formula, space group, system, method, remark, result
delafossite AgScO2, R-3m, interstitial H, r2SCAN with HSE06 band edges, -, emission FWHM at 300 K for hole capture in charge state -1 0.40 eV
TeSe, P1, holes, r2SCAN+SOC, "The undoped crystal's own electrons and holes change the coefficient by 10 μV/K or more up to 10¹⁸ per cm³ at 600 K and up to 10¹⁹ at 900 K, and the second set's often at heavier doping and lower temperature too. Those values hang on the gap, and on giving electrons and holes the same relaxation time. r2SCAN usually makes a gap too narrow. HSE06 gives these bands a gap of 0.86 eV", (S²σ/τ)_max at T = 300 K 29 ×10¹⁰ W/(m K² s); (S²σ/τ)_max at T = 600 K 72 ×10¹⁰ W/(m K² s); (S²σ/τ)_max at T = 900 K 110 ×10¹⁰ W/(m K² s)